{"formula": "Ga3 In3 Sc2", "sg": "Pmmm, #47", "xc": "r2SCAN", "ε′(633 nm)": -16, "imaginary part of the dielectric constant at a wavelength of 633 nm": 34}